{"compound": "intermetallic V2Ni3Ga", "space_group": "Cmmm, No. 65", "method": "r2SCAN", "colour CIELAB (L*)": 79, "colour CIELAB (a*)": -1, "colour CIELAB (b*)": 0.00, "colour CIELAB (C*)": 1}
{"compound": "CaRh3GaGe", "space_group": "P-6m2", "method": "r2SCAN", "colour CIELAB (L*)": 84, "colour CIELAB (a*)": -4, "colour CIELAB (b*)": 12, "colour CIELAB (C*)": 13}
{"compound": "intermetallic La6CoRh2Au", "space_group": "R3, No. 146", "method": "r2SCAN", "colour CIELAB (L*)": 77, "colour CIELAB (a*)": 0.00, "colour CIELAB (b*)": 1, "colour CIELAB (C*)": 1}
{"compound": "intermetallic Zr3Cu4Sn6", "space_group": "I4/mmm, No. 139", "method": "r2SCAN", "colour CIELAB (L*)": 79, "colour CIELAB (a*)": 2, "colour CIELAB (b*)": 2, "colour CIELAB (C*)": 2}
{"compound": "intermetallic Sc3Pd2In", "space_group": "P4/mmm, No. 123", "method": "r2SCAN", "colour CIELAB (L*)": 74, "colour CIELAB (a*)": 0.00, "colour CIELAB (b*)": 17, "colour CIELAB (C*)": 17}
{"compound": "Ti4Ru7Sb6", "space_group": "Im-3m", "method": "r2SCAN", "colour CIELAB (L*)": 80, "colour CIELAB (a*)": -4, "colour CIELAB (b*)": 3, "colour CIELAB (C*)": 5}
{"compound": "NiRhO4 (nickel rhodium oxide)", "space_group": "Cmmm, No. 65", "method": "r2SCAN+U", "colour CIELAB (L*)": 72, "colour CIELAB (a*)": 1, "colour CIELAB (b*)": 23, "colour CIELAB (C*)": 23}
{"compound": "intermetallic Y2ZnGa3", "space_group": "P3m1, No. 156", "method": "r2SCAN", "colour CIELAB (L*)": 77, "colour CIELAB (a*)": -1, "colour CIELAB (b*)": 3, "colour CIELAB (C*)": 3}
{"compound": "MnFeAlSi (manganese iron aluminum silicide)", "space_group": "Pmmm, No. 47", "method": "r2SCAN", "colour CIELAB (L*)": 77, "colour CIELAB (a*)": -1, "colour CIELAB (b*)": 2, "colour CIELAB (C*)": 2}
{"compound": "Y3Ga4Ge2 (yttrium gallium germanide)", "space_group": "P-62m, No. 189", "method": "r2SCAN", "colour CIELAB (L*)": 80, "colour CIELAB (a*)": 6, "colour CIELAB (b*)": -2, "colour CIELAB (C*)": 6}
{"compound": "Nb7Ga3", "space_group": "C2/m", "method": "r2SCAN", "colour CIELAB (L*)": 81, "colour CIELAB (a*)": 0.00, "colour CIELAB (b*)": 2, "colour CIELAB (C*)": 2}
{"compound": "intermetallic Pd3Cd2In2", "space_group": "R-3m, No. 166", "method": "r2SCAN", "colour CIELAB (L*)": 86, "colour CIELAB (a*)": 3, "colour CIELAB (b*)": 26, "colour CIELAB (C*)": 27}
{"compound": "Ba2Ca2Ni3C5 (barium calcium nickel carbide)", "space_group": "C2/m, No. 12", "method": "r2SCAN", "colour CIELAB (L*)": 64, "colour CIELAB (a*)": 2, "colour CIELAB (b*)": 0.00, "colour CIELAB (C*)": 2}
{"compound": "intermetallic Ca2Au7Sn2", "space_group": "C2/m, No. 12", "method": "r2SCAN", "colour CIELAB (L*)": 83, "colour CIELAB (a*)": 0.00, "colour CIELAB (b*)": 5, "colour CIELAB (C*)": 5}
{"compound": "intermetallic Hf5Zr", "space_group": "P-62m, No. 189", "method": "r2SCAN", "colour CIELAB (L*)": 81, "colour CIELAB (a*)": -3, "colour CIELAB (b*)": 0.00, "colour CIELAB (C*)": 3}
{"compound": "Au2InTe (gold indium telluride)", "space_group": "P4/mmm, No. 123", "method": "r2SCAN", "colour CIELAB (L*)": 87, "colour CIELAB (a*)": -2, "colour CIELAB (b*)": -5, "colour CIELAB (C*)": 5}